| Formula | Symmetry | Method | net magnetization [μ_B/atom] |
|---|---|---|---|
| Y6CoNi | Pmc2_1 | DFT-r2SCAN | 0.14 |